First-principles data

| Crystal | Symmetry | Method | Remark | Result |
|---|---|---|---|---|
| In2Ga2P3As | P3m1 | PBEsol | - | unit cell volume (8 atoms) 186.8 Å³ |
| tetragonal B2 C2 Ra1 | I4/mcm | r²SCAN | - | unit cell volume 280.4 Å³; number of atoms in the cell 20; volume per atom 14.02 Å³ |
| orthorhombic scandium rhodium platinum germanide Sc₂RhPtGe₂ | Pnma | r²SCAN | - | unit cell volume 413.3 Å³; number of atoms in the cell 24; volume per atom 17.22 Å³ |
| tetragonal sodium molybdenum indium fluoride NaMoIn₂F₆ | I4/mmm | HSE06 | - | cell volume (Z = 2) 328.4 Å³ |
| monoclinic barium zirconium lead oxide Ba₂ZrPbO₆ | C2/m | PBEsol | - | unit-cell volume 300.1 Å³; number of formula units Z 2; volume per atom 15.01 Å³ |
| tetragonal tin zirconium titanium oxide Sn₂ZrTiO₆ | P4mm | MACE-MPA-0 (machine-learned potential) | - | cell volume 150.2 Å³; number of atoms in the cell 10; volume per atom 15.02 Å³ |
| monoclinic Ba₆IrAu intermetallic | C2 | r²SCAN | - | unit cell volume 842.6 Å³; number of atoms in the cell 16 |
| tetragonal calcium yttrium ruthenium silicide CaYRu₂Si₂ | P4mm | HSE06 | - | cell volume V 116.6 Å³; number of atoms in the cell 6; volume per atom 19.43 Å³ |
| monoclinic C3 O3 Sc2 Zr3 | P2₁/m | r²SCAN | - | conventional cell volume 270.4 Å³; number of formula units Z 2 |
| orthorhombic Ge1 Si1 Sn1 | Imm2 | PET-OMat-S (machine-learned potential) | - | unit cell volume 314.4 Å³; number of atoms in the cell 12 |
| Tl2Ga2TeSe3 | Fmm2 | SevenNet-l3i5 (machine-learned potential) | - | cell volume 929.9 Å³; number of formula units Z 4 |
| rhombohedral zirconium niobium oxide ZrNbO₄ | R3̄m | PET-OMat-S (machine-learned potential) | - | unit-cell volume (hexagonal axes, Z = 3) 197.0 Å³ |
| triclinic C₄H₅BrClN₃ | P1̄ | rev-vdW-DF2 | - | cell volume 332.6 Å³; number of formula units Z 2; volume per atom 11.88 Å³ |
| rock-salt ScS | - | CHGNet 0.3.0 (machine-learned potential) | - | unit-cell volume (8 atoms) 142.8 Å³ |
| monoclinic Cl2 Cs1 Cu2 I1 | P2₁/m | PBEsol | - | unit-cell volume (12 atoms) 332.6 Å³ |
| Au | - | MACE-MPA-0 (machine-learned potential) | - | unit cell volume 72.33 Å³; number of atoms in the cell 4; volume per atom 18.08 Å³ |
| tetragonal calcium chromium manganese phosphide CaCrMnP₂ | I4̄m2 | HSE06 | doubtful: it relaxed to a cell whose proportions differ from the given one's by over 8% | unit cell volume (10 atoms) 177.8 Å³ |
| AgZnIn | F-43m | SG4 | - | volume of the conventional unit cell (12 atoms) 246.8 Å³ |
| perovskite ScVO₃ | - | r2SCAN+rVV10 | - | unit-cell volume (Z = 4) 202.0 Å³ |
| Ti3ZrS8 | P2/m | LDA | - | cell volume 219.4 Å³; number of formula units Z 1 |
| orthorhombic vanadium molybdenum manganese boride V₂MoMn₃B₄ | Amm2 | r²SCAN | - | volume of the unit cell 194.4 Å³; number of atoms in the cell 20 |
| orthorhombic C1 Mg1 N2 Ti2 | Immm | r²SCAN | - | unit cell volume (Z = 2) 119.4 Å³ |
| Tl2CuCdCl5 | Cmc21 | r2SCAN+rVV10 | - | unit-cell volume (36 atoms) 917.3 Å³ |
| monoclinic gold chloride AuCl₃ | P2₁/c | MACE-MPA-0 (a learned potential that was trained on PBE), at its own relaxed structure and not DFT's | - | conventional cell volume 515.5 Å³; number of formula units Z 4 |
| tetragonal As2 B1 In1 | P4̄m2 | LDA | - | unit cell volume (Z = 1) 78.50 Å³ |
| yttrium gallium garnet (Y₃Ga₅O₁₂) | - | r²SCAN | - | unit-cell volume 1853 Å³; number of atoms in the cell 160 |
| V8Cr3W | C2/m | HSE06 | - | volume of the unit cell 307.0 Å³; number of atoms in the cell 24 |
| trigonal Al3 As1 Ga5 N7 | P3m1 | PBEsol | - | volume of the conventional unit cell 194.5 Å³; number of atoms in the cell 16; volume per atom 12.16 Å³ |
| vacancy-ordered double perovskite Cs₂TeCl₆ | - | vdW-DF2 | - | volume of the unit cell (36 atoms) 1219 Å³ |
| trigonal NaLi₂LaBi₂ intermetallic | P3̄m1 | HSE06 | - | volume of the conventional unit cell (6 atoms) 154.5 Å³; volume per atom 25.74 Å³ |
| SiGe7 | Cm | LDA | - | conventional cell volume 343.8 Å³; number of formula units Z 2 |
| cubic K₂ReCl₆ | - | PBE | not the ground state | unit-cell volume (36 atoms) 1004 Å³ |